According to r2SCAN, Ca2RhNiZn (Imm2) (at 3 GPa) has a wavenumber of the lowest-lying optical phonon at the Brillouin zone centre (negative if imaginary) of 116.3 cm⁻¹.
According to PBEsol, Cd4ZnS5 (R3m, rhombohedral) has a wavenumber of the lowest-lying optical phonon at the Brillouin zone centre (negative if imaginary) of 30.04 cm⁻¹.